formula, symmetry, system, theory, surface energy γ [J/m^2]
AlAg3Mg, "P2_1/c, No. 14", (121) surface, DFT (r2SCAN), 0.94